Calculated properties

Within vdW-DF2, Ti3Sn [Pm-3m] (+0.8% biaxial strain in the (001) plane) is found to have a V/N of 19.0 A^3/atom.